AlZnAg (Pnma) by r²SCAN → unit-cell volume (12 atoms) 188.0 Å³
MnPd4H (Amm2) by r²SCAN → volume of the unit cell (Z = 4) 308.9 Å³
Li4NCl (R-3m) by HSE06 → unit cell volume (hexagonal axes) 223.4 Å³, number of formula units Z 3
CoNi7B4 (Cmm2) by HSE06 (remark: doubtful) → cell volume (24 atoms) 207.6 Å³
CuTlIn3 (P4/nmm) by r²SCAN → cell volume V (Z = 2) 242.2 Å³
SrPdGe2 (Cmcm) by r²SCAN → unit cell volume (Z = 4) 347.7 Å³, volume per atom 21.73 Å³
ordered K0.5Na0.5InBr2 (P2/m) by MACE-MPA-0 (machine-learned potential) → volume of the unit cell 288.3 Å³, number of atoms in the cell 8
TaSbS5 (I4mm) by SevenNet-l3i5 (machine-learned potential) → cell volume 528.6 Å³, number of atoms in the cell 14, volume per atom 37.76 Å³
AlMn8Nb3 (P3m1) by PET-OMat-S (machine-learned potential) → unit cell volume 154.9 Å³, number of atoms in the cell 12
Zn2PN3 (Cmc21) by r²SCAN → unit cell volume 250.8 Å³, number of atoms in the cell 24
Fe4GaZn (P-1) by r²SCAN → unit cell volume (6 atoms) 73.13 Å³
HgZr5 (P4/mmm) by LDA → unit cell volume 126.5 Å³, number of formula units Z 1